## CoPtAl2 in P4/mmm
LDA (VWN) results
net magnetic moment: 0.56 μB per formula unit

## Dy2Ni2In in P4/mbm
r²SCAN+rVV10 results
remark: 4f moments left out
net magnetic moment: 0.00 μB per formula unit